Simulation summary

According to DFT (PBEsol), rhombohedral MnAgF6 (space group R-3, #148) (on the lattice of ReAgF6) has a net magnetization of 0.25 μB per atom.

At the r2SCAN+rVV10 level, tetragonal CaLa2P2 (space group P4/mbm, #127) shows an average QTAIM charge of La of 1.38 e and an average QTAIM charge of P of -1.81 e.

According to r2SCAN+rVV10, orthorhombic Na2AuSb (space group Cmcm, #63) (at 300 K) has a median mean free path Λ of thermal energy carriers of 15 nm, a median velocity of the phonons responsible for heat conduction of 1.4 km/s and a median lifetime of heat-carrying phonons of 11 ps.

According to r2SCAN+rVV10, orthorhombic NaCdBi (112) (space group Pnma, #62) has a surface formation energy of 0.47 J/m2.

According to r2SCAN meta-GGA, orthorhombic Cu3Ag (space group Pmmm, #47) has a Cu 3d projected DOS at the Fermi level (states/eV per Cu atom) of 0.092 and an Ag 4d projected DOS at the Fermi level (states/eV per Ag atom) of 0.049.

At the r2SCAN meta-GGA level, Cd6MnO8 (space group Fm-3m) (remark: with a line 98% as strong at 355 cm⁻¹) shows a position of the strongest infrared absorption line of 227 cm-1.

According to r2SCAN meta-GGA, y-Y2Si2O7 (at 300 K) has a 50% quantile of the κ_L-weighted phonon frequency distribution of 66 cm-1 and a 90% quantile of the κ_L-weighted phonon frequency distribution of 165 cm-1.

At the HSE06 hybrid DFT level, a N antisite on the Ga site in monoclinic GaAl2N3 (space group Cm, #8) (site 2a at 0 0 0) shows an ε(1+/2+) − E_v of 1.04 eV, an E_c − ε(1+/2+) of 3.64 eV, an ε(0/1+) − E_v of 2.19 eV, an E_c − ε(0/1+) of 2.50 eV, an ε(1-/0) − E_v of 2.87 eV and an E_c − ε(1-/0) of 1.81 eV.

At the r2SCAN meta-GGA level, rhombohedral Na3Tl3CoO8 (space group R-3m, #166) shows a Θ_CW of 5.1 K.

At the r2SCAN with HSE06 band edges level, a native vanadium interstitial in orthorhombic BiVO4 (space group Pbcn, #60) (remark: further charges may be stable) shows a ZPL energy for hole capture by the +3 charge state of 2.05 eV, a relaxation energy E_rel (hole capture, initial charge +3) of 0.85 eV, an average phonon energy for hole capture in charge state +3 of 68 meV, a lower limit of the Huang-Rhys parameter for hole capture at q = +3 of 12.5, a classical activation energy for non-radiative capture of a hole by the defect with charge +3 of 0.42 eV and a peak emission energy E_em for hole capture at charge +3 (if radiative) of 1.20 eV.

According to r2SCAN meta-GGA, the (110) surface of TmZn (space group Pm-3m) (ending in TmZn over TmZn) has a shift of the outer Zn atoms toward the vacuum, relative to the slab midplane of -0.09 Å and a shift of the outer Tm atoms toward the vacuum, relative to the slab midplane of -0.01 Å.

At the r2SCAN+U level, SrMnGeO5 (space group Pnnm) shows a net magnetization of 0.00 μB per atom.

At the r2SCAN+rVV10 level, orthorhombic Y3Te2 (space group Pnma, #62) shows a net magnetization of 0.00 μB per atom.

At the r2SCAN+D3(BJ) level, orthorhombic Br3F (space group Cmc21, #36) (at 4 GPa) shows an average volume per atom of 22.8 Å3/atom.

According to HSE06+D3(BJ), Hf2TiS2Se4 (space group P3m1) (remark: doubtful: it includes the strain energy of another functional's geometry) has a heat of formation of -1.54 eV per atom.

At the r2SCAN with HSE06 band edges level, Al on the Ge site in olivine-type Mg2GeS4 shows a zero-phonon line (ZPL) for electron capture at q = 0 of 2.76 eV, a lattice relaxation energy for electron capture by the 0 charge state of 0.61 eV, an avg. phonon energy (e⁻ capture at q = 0) of 35 meV, a lower bound on the electron–phonon coupling strength (Huang–Rhys S) for electron capture at defect charge 0 of 17.2, a classical ΔE_b for nonradiative electron capture at charge 0 of 1.90 eV and a PL peak position for radiative electron capture by the 0 charge state of 2.15 eV.

According to r2SCAN meta-GGA, monoclinic Ca3Ga2N4 (space group C2/m, #12) has an electron Fröhlich parameter α_e of 0.922, a polaron binding energy E_pol (electron) of 62 meV, a polaron-renormalized electron effective mass of 0.36 m₀, a Fröhlich α (holes) of 1.80, a polaron binding energy for holes of 123 meV and a h⁺ polaron eff. mass of 1.8 m₀.

At the r2SCAN meta-GGA level, rhombohedral Rh4Zn3Sn (space group R-3m, #166) shows a mass per unit volume of 10.68 g/cm3, an energy above the lowest-energy combination of other phases of -1 meV atom⁻¹, a cohesive energy E_c of 4.20 eV per atom and a density of states at the Fermi energy of 0.30 per eV per atom.

According to r2SCAN with spin–orbit coupling, Zr2CrIr2CuAl2 (space group P-4m2) has an orbital moment μ_L of Cu for spins parallel to the c axis of 0.004 μ_B and a copper orbital moment m_orb for S ∥ a of 0.005 μ_B.

According to r2SCAN meta-GGA, tetragonal Ti5NbSn2 (space group I4/mmm, #139) has a V_zz at the Nb nucleus of 7.37 ×10²¹ V/m², an electric field gradient asymmetry η at the niobium nucleus of 0.01, a Nb NQCC (absolute value) of 57.0 MHz, a highest NQR transition frequency for Nb of 9.50 MHz, a V_zz at the Sn nucleus of -10.3 ×10²¹ V/m² and an electric field gradient asymmetry η at the tin nucleus of 0.07.

According to r2SCAN meta-GGA, orthorhombic LaNiZnGa2 (space group Imm2, #44) has a C44 of 50.6 GPa, a C55 of 47.7 GPa and a C66 of 30.6 GPa.

According to SevenNet-l3i5 (machine-learned potential), monoclinic Gd2AgPtAl8Ge4 (space group C2/m, #12) (remark: without LO-TO splitting) has a highest optical phonon frequency at Γ of 302 cm-1.

According to r2SCAN+rVV10 with HSE06 band edges, an Ag vacancy defect in tetragonal AgCuZnSnTe4 (space group I-4, #82) has an ε(1-/0) − E_v of 0.06 eV and an E_c − ε(1-/0) of 0.38 eV.

According to HSE06 hybrid DFT, a neutral native Se interstitial in monoclinic ordered Cd0.6Hg0.4Se (space group Cm, #8) (30-atom cell) has a calculated largest E_g near the Fermi energy of 0.550 eV and a calculated energy gap between occupied and unoccupied states of 0.550 eV.